Simulation summary

r²SCAN with hybrid band edges predicts that amorphous Be0.6Hf0.4O1.4 on 4H-SiC (remark: a learned potential made the glass; this method failed a lab check: barrier for electrons) has a conduction band offset ΔEc (positive if lower in the semiconductor) of 1.395 eV. r2SCAN gives Ga5O7(OH) in P63mc (remark: signs depend on the cell's orientation) an electronic contribution to the Pockels coefficient r33 of 0.18 pm/V, an electronic contribution to the Pockels coefficient r13 of -0.04 pm/V and an electronic contribution to the Pockels coefficient r51 of -0.05 pm/V. r2SCAN gives InGa2F9 in P321 (remark: signs depend on the cell's orientation) an ionic contribution to the electro-optic coefficient r41 of -0.33 pm/V and an ionic contribution to the electro-optic coefficient r11 of 0.05 pm/V. r2SCAN predicts that YAlTeO6 in P-31c has a formation energy from the elements of -2.60 eV atom⁻¹. mBEEF gives the (11-20) facet of CaCl6SbTl in P312, #149 (film thickness 7.0 Å) a surface ionization potential of 7.32 eV. r2SCAN gives ZnScRhO4 in Imma a √⟨u²⟩ per Cartesian component for Zn at 298 K of 0.077 Å, a √⟨u²⟩ per Cartesian component for Sc at 298 K of 0.072 Å, a √⟨u²⟩ per Cartesian component for Rh at 298 K of 0.056 Å and a √⟨u²⟩ per Cartesian component for O at 298 K of 0.072 Å. r2SCAN predicts that Ga35VN36 in P3m1 has a crystal density of 6.06 g/cm3, an energy relative to the most stable decomposition products of 20 meV per atom and an atomization energy per atom of 4.49 eV atom⁻¹. r2SCAN gives Al3CoRu2 in P4/mmm, #123 a resistivity × MFP, worst axis of 13.4 ×10⁻¹⁶ Ω m². r2SCAN gives Au4Ba9Pt2 in P-3c1, #165 a computed band gap of 0.00 eV. PBEsol gives the (101) facet of PdSr2 in I4/mcm, #140 (film thickness 7.6 Å) (remark: doubtful: the cell's symmetry or starting geometry may have kept it from a lower structure) an E_surf of 0.53 J m-2. r2SCAN gives Ir2SiSnTa2 in Pm, #6 a mean Bader atomic volume of tantalum of 14.6 Å3, a mean Bader atomic volume of iridium of 23.8 Å3, a mean Bader atomic volume of tin of 19.2 Å3 and a mean Bader atomic volume of silicon of 15.3 Å3. r2SCAN predicts that Th4Co2Si5 in Cmmm has a crystal density of 8.47 g/cm3, an atomization energy per atom of 5.84 eV atom⁻¹ and a density of states at the Fermi level of 0.58 per eV per atom. PBEsol gives Ta7Ag in Im-3m an electronic DOS in a window of about ±0.4 eV centered on the Fermi energy of 1.023 states/eV per atom, a GH of 65.42 GPa, a modulus of elasticity (Hill average) of 177.2 GPa, a C11 of 272.9 GPa, a C12 of 168.2 GPa and a C44 of 75.95 GPa. PBEsol+DMFT gives the (001) surface of V2Se3 in P-1 (7.8 Å film) (remark: not the ground state) a largest long-lived d-shell local moment in the paramagnetic state of 2.327 μB and a largest instantaneous d-shell magnetic moment of 2.672 μB. HSE06 gives a substitutional Zr impurity at the La site in layered perovskite La2O7Ti2 in P21, #4 (2a position with (x, y, z) = (0.28, 0.1, 0.61)) an emission FWHM at 300 K for hole capture in charge state 0 of 0.71 eV. PBEsol gives Ti2TaWN4 in I4/mmm a volume per atom of 9.8 A^3/atom. r2SCAN predicts that Ge2MgNi in P4/nmm, #129 has an average imaginary part of the interband relative permittivity (800–2500 nm) of 23. r²SCAN+rVV10 predicts that NaSbTe2 in R-3m, #166 has a crystal density of 5.36 g/cm3, an energy relative to the most stable decomposition products of -30 meV per atom and an atomization energy per atom of 2.77 eV atom⁻¹. In the lab, NaSbTe2 (cubic, Fm-3m) shows a density of 5.24 g/cm³ (X-ray density, metastable, quenched). r²SCAN+rVV10 gives Br6NdPbTl in P-31c, #163 an electron effective mass in the ab plane of 3.8 m_0 and an electron effective mass along c of 1.8 m_0. r²SCAN+rVV10 predicts that MnNiSTe in R3m, #160 has an unscreened plasma frequency of 3.10 eV, a root-mean-square Fermi velocity of 4.27 ×10⁵ m/s, a λ × ρ0 of 23.0 ×10⁻¹⁶ Ω m², a minimum unscreened plasma frequency of 0.61 eV, a plasma frequency along the direction where it is highest of 3.77 eV and a ρλ product along the best axis of 15.6 ×10⁻¹⁶ Ω m². r2SCAN predicts that Ir3MgTa2 in P4/mmm, #123 has a Ta 5d electron count per atom (filled states) of 3.9, an occupied Ta 5d band center relative to the Fermi level of -3.41 eV, an Ir 5d electron count per atom (filled states) of 8.0 and an occupied Ir 5d band center relative to the Fermi level of -3.37 eV. r²SCAN+rVV10 predicts that the (110) surface of MgCd2ZnSe4 in I-4 (ending in CdZnSe2 over Se and, on the other side, ending in Se over MgCd) has an avg. surface energy γs of 0.53 J m-2 and a mean direction-averaged surface stress (tensile positive) of 0.3 N/m. HSE06 predicts that Cl2K5O2 in C2/m, #12 has a computed band gap of 0.00 eV. r²SCAN+rVV10 gives S3SeTe4Y8 in R-3m, #166 a L* value of 71, an a* of 1, a b* coordinate in CIELAB colour space of 18 and a C* (CIELAB color) of 18.